Calculated properties

Calculations on FeAl2O4(1 1 0) surface in I41/amd (terminated by half a layer of Fe, with 2 O beneath) with r²SCAN+U yield a lowest empty surface level below the bottom of the conduction band of 1.30 eV and a directionally averaged tensile surface stress of 1.8 N/m. With r2SCAN, we obtain for the Ge/Si0.25Ge0.75(001) heterojunction with Br incorporated interstitially at the interface (impurity sheet density 0.79×10¹⁴ cm⁻²) (remark: the alloy is an ordered stand-in) an E(solute at interface) − E(solute in bulk Si0.25Ge0.75) of 0.01 eV and an interface segregation energy E_seg with respect to bulk Ge of -0.04 eV. With r²SCAN+rVV10, we obtain for MnV2Se4S2 in R3m (T = 300 K) a force from third-order IFCs as % of that from second-order IFCs at classical thermal displacements of 17, a Γ_4ph as a percentage of Γ_total for heat-carrying phonons of 5 and an off-diagonal contribution to lattice thermal conductivity in percent of 0.00. Calculations on YZrB4 in P6/mmm with r2SCAN yield a V_zz(B) of 0.22 ×10²¹ V/m², an EFG asymmetry parameter η at the B site of 0.00, an absolute value of eQV_zz/h at the boron nucleus of 0.217 MHz and a highest B NQR frequency of 0.108 MHz. With r2SCAN, we obtain for Ta5GaP2 in I4/mcm a heat of formation of -0.69 eV per atom. Calculations on Ba5Ta4O15 in P-3m1 with LDA (remark: doubtful: it includes the strain energy of another functional's geometry) yield a heat of formation of -3.38 eV per atom. With r2SCAN, we obtain for Ta2AlB in P63/mmc a DOS at the Fermi level (SOC included) of 0.24 per eV per atom and an atomization energy per atom with SOC of 6.73 eV per atom. Calculations on Ba3Ge2B6O16 in P-1 with r²SCAN+rVV10 yield a modulus of rigidity (G) of 47 GPa and an elastic modulus (E) of 118 GPa. With PBEsol, we obtain for Sr2MnO3 in Immm (+1% uniaxial strain along [010], other dimensions held) a lowest zone-center optical phonon frequency (negative if imaginary) of 124.7 1/cm. With r2SCAN, we obtain for RuRhPt2 in R3m a Re(ε) at 633 nm of -31 and an optical dielectric constant (imaginary part, 633 nm) of 30. Calculations on KMnZrSe3 in Cmcm with r²SCAN+rVV10 yield a cell volume per atom of 24.7 Å3/atom. Calculations on As8Te9 in R-3m with r²SCAN with spin–orbit coupling (remark: The undoped crystal's own electrons and holes change the coefficient by 10 μV/K or more up to 10¹⁹ per cm³ at 300 K, up to 10²⁰ at 600 K and up to 10²⁰ at 900 K, and the second set's often at heavier doping and lower temperature too. Those values, of which some even have their sign reversed, hang on the overlap, and on giving electrons and holes the same relaxation time. r2SCAN can close a real gap. HSE06 gives these bands no gap) yield an undoped electrical conductivity over relaxation time along the a axis at room temperature of 4.0 ×10¹⁸ per Ω m s, an undoped electrical conductivity over relaxation time along the a axis at 600 K of 9.0 ×10¹⁸ per Ω m s, an undoped electrical conductivity over relaxation time along the a axis at 900 K of 14 ×10¹⁸ per Ω m s and a relaxation-time-normalized electrical conductivity of the undoped crystal parallel to the c axis at 600 K of 2.3 ×10¹⁸ per Ω m s. Calculations on R3m MoS2(0001) on Fm-3m HfO2(111) with r²SCAN+rVV10 with HSE06 band edges yield a valence-band offset (MoS2 minus HfO2) of 2.23 eV and a conduction-band offset (MoS2 minus HfO2) of -1.79 eV. As measured, the interface of HfO2 with MoS2 has a conduction band offset of 1.52 eV (HfO2's edge is the higher, monolayer MoS2). Calculations on Mo2IrPt5 in Amm2 ((001)-plane biaxial strain: -1%) with r2SCAN yield an electronic DOS in a window of about ±0.2 eV centered on the Fermi energy of 0.778 states/eV per atom, a strain energy of 4.948 meV/atom and a mean in-plane stress (negative in compression) of -5.146 GPa. Calculations on Mg2Ag5In2 in Amm2 with r2SCAN yield an average partial charge on magnesium by Bader partitioning of 1.53 e, an average partial charge on silver by Bader partitioning of -0.60 e and an average partial charge on indium by Bader partitioning of -0.03 e. Calculations on PbSn3Te4 in Cmmm with r²SCAN+rVV10 (remark: In frozen waves, with the same functional and other k-points, the mode nearest to the one at 48i cm⁻¹ lies at 33i, so that frequency is doubtful; In frozen waves, with the same functional and other k-points, the mode nearest to the one at 47i cm⁻¹ lies at 33i, so that frequency is doubtful) yield a Δa/a_0 in percent at a ΔV/V_0 of 1% of 0.33, a Δb/b (%) per 1% ΔV/V of 0.34 and a Δc/c (%) per 1% ΔV/V of 0.33. Calculations on Cu2AuSi in Pmmm with r2SCAN yield a cell volume per atom of 13.5 Å3/atom. With r²SCAN+D3(BJ), we obtain for Ga2GeS in I-42d a directionally averaged hole effective mass (harmonic mean) of 0.287 m0. Calculations on Ni_i in a-Y40O60 (arithmetic mean over sites) with HSE06 (remark: this method missed its lab check; a learned potential made the glass) yield a +3 → +2 charge transition level above the valence band top, atoms fixed in the relaxed structure of charge state +3 of 2.16 eV, an E_c − E_vert(+3→+2) of 3.01 eV, a +2 → +1 charge transition level above the valence band top, atoms fixed in the relaxed structure of charge state +2 of 4.23 eV, an E_c − E_vert(+2→+1) of 0.95 eV, a +1 → +2 charge transition level above the valence band top, atoms fixed in the relaxed structure of charge state +1 of 1.24 eV and an E_c − E_vert(+1→+2) of 3.94 eV. Calculations on MoRh6Ga in P4/mmm with r2SCAN yield a modulus of rigidity (G) of 137 GPa, an elastic modulus (E) of 350 GPa, a lateral contraction ratio ν of 0.28, a volumetric mass density of 11.7 g/cc, a bulk modulus B of 265 GPa and a universal anisotropy of 0.73. Calculations on Hf2Cr3Mn in C2/m with r2SCAN yield a plasma frequency of 2.84 eV, a √⟨v_F²⟩ of 2.68 ×10⁵ m/s, a resistivity–mean free path product (ρλ) of 17.3 ×10⁻¹⁶ Ω m², an ω_p,min of 2.36 eV, a largest principal value of ω_p of 3.21 eV and a figure of merit ρλ along the optimal transport axis of 14.2 ×10⁻¹⁶ Ω m². Calculations on W2Ir5Pd in Amm2 with r2SCAN yield a W 5d partial density of states at the Fermi level per eV per W atom of 0.50, an Ir 5d partial density of states at the Fermi level per eV per Ir atom of 0.54 and a Pd 4d partial density of states at the Fermi level per eV per Pd atom of 0.45. With r²SCAN with spin–orbit coupling, we obtain for electron carriers in BaTeS2 in Imm2 (remark: The undoped crystal's own electrons and holes change the coefficient by 10 μV/K or more up to 10¹⁸ per cm³ at 900 K, and the second set's often at heavier doping and lower temperature too. Those values hang on the gap, and on giving electrons and holes the same relaxation time. r2SCAN usually makes a gap too narrow. HSE06 gives these bands a gap of 1.64 eV) a S at carrier concentration 1e+18 cm⁻³ and T = 300 K of -551 μV/K, a S at carrier concentration 1e+19 cm⁻³ and T = 300 K of -355 μV/K, a S at carrier concentration 1e+20 cm⁻³ and T = 300 K of -176 μV/K and a S at carrier concentration 1e+21 cm⁻³ and T = 300 K of -69 μV/K. With PBEsol, we obtain for Fe3Ga2 in R-3m an electron-phonon coupling strength in the minority spin channel of 0.71 and a λ_tr (minority spin) of 0.73. With r2SCAN, we obtain for Li2AgGe in R-3m a plasma frequency of 4.48 eV, a √⟨v_F²⟩ of 9.15 ×10⁵ m/s, a resistivity–mean free path product (ρλ) of 22.9 ×10⁻¹⁶ Ω m², an ω_p,min of 2.39 eV, a largest principal value of ω_p of 5.22 eV and a figure of merit ρλ along the optimal transport axis of 17.1 ×10⁻¹⁶ Ω m². Calculations on NH4KI2 in I41/amd with r2SCAN yield an E_hull of 17 meV/atom, a cohesive energy of 2.96 eV per atom, a volumetric mass density of 2.78 g/cc and an energy of formation including the spin-orbit interaction of -0.764 eV per atom. Calculations on Ba3Hf2VO9 in C2/m with r²SCAN+U yield a VB1–VB2 splitting in the spin channel of the VBM of 1.03 eV. Calculations on Al_Zn in Mg2ZnO3 in Cmc21 with r²SCAN with HSE06 band edges (remark: further charges may be stable) yield an E(0/+) - E_VBM of 4.19 eV and an E_CBM - E(0/+) of 0.11 eV. With HSE06, we obtain for CaPtAl(1 0 0) surface in Pnma (10.6-Å-thick slab) (remark: doubtful) an electronic DOS in a window of about ±0.2 eV centered on the Fermi energy of 0.477 states/eV per atom. Calculations on Ca2TiReO6 in P-1 with r2SCAN yield a max. atomic moment of 0.97 Bohr magnetons and a J_s of 0.00 T. Calculations on Pt4AlSi in P4/mmm with r2SCAN yield a plasma frequency of 6.34 eV, a √⟨v_F²⟩ of 13.3 ×10⁵ m/s, a resistivity–mean free path product (ρλ) of 16.8 ×10⁻¹⁶ Ω m², an ω_p,min of 6.32 eV, a largest principal value of ω_p of 6.35 eV and a figure of merit ρλ along the optimal transport axis of 16.8 ×10⁻¹⁶ Ω m². Calculations on Ir3InB in Pm-3m with r2SCAN yield an absorption cross section per unit volume of a small sphere in water from 400 to 700 nm of 12 μm²/μm³ and an absorption cross section per unit volume of a small sphere in water from 700 to 1350 nm of 3.4 μm²/μm³.